crystal  symmetry  system  functional  remark  result
Ru2ZnAl3  P4/mmm  Ag substituting for Zn, 1 in 4  rMS-RPBEl  doubtful: it includes the strain energy of another functional's geometry  substitution energy 0.1 eV
monoclinic Cu2Ga2TeS3  C2  -  r2SCAN  signs depend on the cell's orientation  lattice-mediated part of the Pockels coefficient r43 0.78 pm/V; lattice-mediated part of the Pockels coefficient r32 0.42 pm/V; lattice-mediated part of the Pockels coefficient r63 0.51 pm/V; lattice-mediated part of the Pockels coefficient r52 0.40 pm/V; lattice-mediated part of the Pockels coefficient r41 0.33 pm/V; lattice-mediated part of the Pockels coefficient r22 0.10 pm/V
La2Cu2Sn3  Cmcm  -  r2SCAN  -  Cu-site V_zz -1.73 ×10²¹ V/m²; asymmetry parameter of the electric field gradient at Cu 0.40; Cu quadrupolar coupling magnitude 9.19 MHz; highest zero-field quadrupole resonance frequency of the Cu nuclei 4.72 MHz
HfZr2RhAu2Al3  Amm2  -  r2SCAN  -  enthalpy of formation -0.8 eV per atom
orthorhombic Ta3Rh2Pt3  Immm  -  r2SCAN  -  bulk modulus B_0 263 GPa
cubic SrY6Te8  Fm-3m  -  r2SCAN+rVV10  -  N(E_F) 0.33 per eV per atom
CaMgAgY  F-43m  -  PET-OMat-S (machine-learned potential)  -  enthalpy of formation -0.1 eV per atom
BiIr2O6  P-31m  (0001) surface  r2SCAN  -  vacuum work function 4.4 eV
tetragonal K5AgO2Te  P4/mmm  -  HSE06  -  calculated minimum direct band gap 2.83 eV; calculated SOC-corrected band gap 2.49 eV; calculated minimum direct band gap with spin-orbit coupling 2.66 eV
Rb3CmBr6  P21/c  -  r2SCAN+rVV10  -  mean Rb Bader volume 29.4 Å3; average QTAIM atomic volume of Cm 20.1 Å3; mean Br Bader volume 45.0 Å3
tetragonal Zr6CoCu  I4/mmm  -  r2SCAN  -  μ_0M 0.078 T; Fermi-level spin polarization 0.0 %
ZnMn2SnO6  R3  spins alternating (0001) planes  LC-ωPBE  -  highest spin moment of any atom 4.304 Bohr magnetons
tetragonal Mg4ZnO5  I4/mmm  -  PET-OMat-S+D3(BJ) (machine-learned potential)  -  frequency of the lowest Γ-point optical mode (negative values denote imaginary frequencies) 130.6 1/cm; lattice thermal conductivity (κ_xx + κ_yy + κ_zz)/3 at room temperature 19.50 W m⁻¹ K⁻¹; κ_ph(300 K) perpendicular to the c axis 22.20 W m⁻¹ K⁻¹; lattice thermal conductivity (κ_xx + κ_yy + κ_zz)/3 at room temperature with one isotope per element 20.41 W m⁻¹ K⁻¹
Zr12TaIn3  P4/mmm  -  r2SCAN  -  shortest Zr–Ta distance 3.12 angstrom; shortest Zr–Zr bond length 3.12 angstrom; shortest Zr–In distance 3.15 angstrom
rhombohedral AuSn2P  R-3m  -  r2SCAN  -  interband contribution to ε_2 at 3 eV 12; interband contribution to ε_2 at 5 eV 4.7
cubic TiW7 (100) surface  Im-3m  terminated by half a plane of W, with TiW3 beneath  r2SCAN  -  isotropic surface stress f (tensile positive) 2.7 N/m
YCoSn  Pnma  (001) surface, ending in Y over Sn  r2SCAN  -  isotropic surface stress f (tensile positive) 0.8 N/m
rhombohedral Ba2STe  R3m  -  r2SCAN  -  cell volume per atom 38 A^3/atom
TiRhGe  -  (11-20) film, about 9 Å thick (on the ordered crystal's own axes), with Cu for the outermost Rh  PBEsol  -  nearest-neighbor distance averaged over all atoms 2.552 angstrom; vertical distance between the top and bottom atoms 6.648 angstrom; distance from a substituted site to the nearest host atom in the film 2.524 angstrom
InAl2NP2  Cm  -  r2SCAN  -  cell volume per atom 18 A^3/atom
Bi3AsTe3  P21/m  (101) surface, ending in Bi over AsTe3, from the bulk band edges  HSE06  -  surface EA 4.5 eV
tetragonal vanadium monohydride  I-4m2  -  r2SCAN  -  largest site-resolved magnetic moment 1.04 Bohr magnetons; μ_0M 0.00 T; absolute DOS spin polarization at E_F 0.00 %; energetic preference for ferromagnetism over the lowest-lying alternative ordering -62.7 meV per magnetic atom
tetragonal Hf2TiPt9  P4/mmm  -  r2SCAN  -  Ti quadrupolar coupling magnitude 1.49 MHz; highest zero-field quadrupole resonance frequency of the Ti nuclei 0.319 MHz
tetragonal Y5ZrZn4  P4/mmm  -  r2SCAN  -  shortest Y–Zn distance 3.07 angstrom; shortest Y–Zr distance 3.39 angstrom